DFT results

| compound | symmetry | system | method | remark | result |
|---|---|---|---|---|---|
| monoclinic KH4C2PO6 | P21 | electrons | HSE06+SOC | The electrons are so heavy that they may hop rather than move in bands, which the calculation assumes | Seebeck coefficient (1e+18 cm⁻³ doping, 300 K) -736 μV/K; Seebeck coefficient (1e+19 cm⁻³ doping, 300 K) -538 μV/K; Seebeck coefficient (1e+20 cm⁻³ doping, 300 K) -341 μV/K; Seebeck coefficient (1e+21 cm⁻³ doping, 300 K) -153 μV/K |
| monoclinic Y4Fe4Al | C2/m | - | r2SCAN meta-GGA | - | net magnetization 0.0 Bohr magnetons per atom |
| Ta2O5–La2O3 glass (88 mol% Ta2O5, 12 mol% La2O3) | - | - | r2SCAN+rVV10 | a learned potential made the glass; this method failed its lab check; its conductivities tend to be low | Allen-Feldman thermal conductivity at 300 K 0.650 W m⁻¹ K⁻¹; thermal diffusivity (300 K) 0.301 mm²/s |
| Zr2GaAl2 | Fdd2 | - | r2SCAN meta-GGA | - | cell volume per atom 18 A^3/atom |
| Al0.75Ga0.25As0.75Sb0.25/AlxGa1−xAs (x = 0.25) interface, pseudomorphic on AlAs(001) | - | - | HSE06+SOC | - | conduction band step from the first layer to the second layer -0.0282 eV; valence band step from the second layer to the first layer 0.164 eV; calculated band gap Eg of the first layer 1.46 eV; calculated band gap Eg of the second layer 1.60 eV |
| monoclinic SrAgRu2O8 | C2/m | - | r2SCAN meta-GGA | - | Ag 4d PDOS at EF (states/eV/Ag atom) 0.51; Sr 4d PDOS at EF (states/eV/Sr atom) 0.070; Ru 4d PDOS at EF (states/eV/Ru atom) 0.88; O 2p PDOS at EF (states/eV/O atom) 0.36 |
| tetragonal AgIn2PSe2 | I-4m2 | chromium replacing indium, under the most favorable growth conditions for the defect | r2SCAN+rVV10 with HSE06 band edges | further charges may be stable | ΔEf(q = 0) with the Fermi energy at the VBM 1.63 eV; ΔEf(q = -1) with the Fermi energy at the VBM 2.50 eV; ΔEf(q = -2) with the Fermi energy at the VBM 4.22 eV |
| Sc2Ir5SiB2 | P4/mbm | - | r2SCAN meta-GGA | - | shear elastic modulus 135 GPa; Young's modulus 347 GPa; Poisson's ratio 0.28; density ρ 13.9 g/cm³; bulk modulus (K) 265 GPa; elastic anisotropy index Aᵁ 0.06 |
| trigonal CaSbAsO6 | P-31c | - | r2SCAN+SOC | - | valence-band spin splitting 0.00 meV; spin-splitting coefficient αVB 0.00 eV Å; spin splitting ΔCB 0.00 meV; conduction-band spin-splitting coefficient α 0.00 eV Å |
| monoclinic Ba2ZnIn2 | C2/m | - | r2SCAN meta-GGA | - | Ba 5d PDOS at EF (states/eV/Ba atom) 0.71; Zn 3d PDOS at EF (states/eV/Zn atom) 0.009; In 5s PDOS at EF (states/eV/In atom) 0.022; In 5p PDOS at EF (states/eV/In atom) 0.82 |
| cubic MgIn3 | Pm-3m | (1 1 1) slab, outermost layer MgIn3, subsurface MgIn3 | r2SCAN meta-GGA | - | shift of the outer Mg atoms toward the vacuum, relative to the slab midplane -0.18 Å; shift of the outer In atoms toward the vacuum, relative to the slab midplane 0.00 Å |
| cubic NbCr3C4 | Pm-3m | -2% (001) biaxial strain | DFT (PBEsol) | - | density ρ 6.970 g/cm³; mean nearest-neighbour distance 2.050 Å; smallest first-neighbour distance of chromium 2.050 Å; longest Cr bond length in the first coordination shell 2.105 Å; strain perpendicular to the (001) plane 0.648 % |
| monoclinic LaTl5Te4 | C2/m | (0 1 0) slab, t_film = 4.6 Å | HSE06 hybrid DFT | - | E_vac − E_CBM 3.0 eV |
| monoclinic LiBi2 | C2/m | - | r2SCAN+rVV10 | - | K0 26 GPa |
| Sr2CoO3Cl | P21/m | - | r2SCAN+U shifted to the HSE06 gap | - | long-wavelength limit of the optical refractive index n∞ 2.01; high-frequency dielectric constant 4.05; optical constant n at 589 nm 2.12; optical anisotropy Δn in the long-wavelength limit 0.111; birefringence Δn at 589 nm 0.186; Abbe number 9.5 |
| monoclinic Tm5Re2O12 | C2/m | - | r2SCAN meta-GGA | - | Tm 5d orbital occupancy per atom 1.2; band center ε_5d − E_VBM of occupied Tm states -4.66 eV; Re 5d orbital occupancy per atom 4.5; band center ε_5d − E_VBM of occupied Re states -5.20 eV; O 2p orbital occupancy per atom 4.9; band center ε_2p − E_VBM of occupied O states -4.49 eV |